{"formula": "Ni3Zn3Ga2", "sg": "Pmmm, #47", "xc": "r2SCAN+rVV10", "cell volume (8 atoms) [Å³]": 97.77, "volume per atom [Å³]": 12.22}
{"formula": "TiWTc2", "sg": "Fm-3m", "xc": "r2SCAN", "cell volume (Z = 4) [Å³]": 238.4}